Computed values

According to r²SCAN, Li2BaSiSTe2Se (Cm) has a unit cell volume of 441.1 Å³ and a number of atoms in the cell of 16.
At the GGA-PBEsol level, YAl5N6 (P-3m1) shows a unit-cell volume (Z = 1) of 111.1 Å³.
According to r²SCAN, LiAg2Ge (Fm-3m) has a volume of the unit cell of 257.8 Å³, a number of formula units Z of 4 and a volume per atom of 16.11 Å³.
According to GGA-PBEsol, Tl2SnF6 (Fm-3m) has a unit-cell volume (Z = 4) of 642.8 Å³.